G₀W₀@r2SCAN gives In2Nb3Se4S2 (space group P-6m2) a quasiparticle band narrowing at the Fermi energy (G₀W₀ on top of r²SCAN) of 7 %, an occupied band width W_occ (G0W0 starting from r²SCAN) of 8.35 eV and a G_0W_0(r²SCAN) QP spectral weight Z at the Fermi energy of 0.677.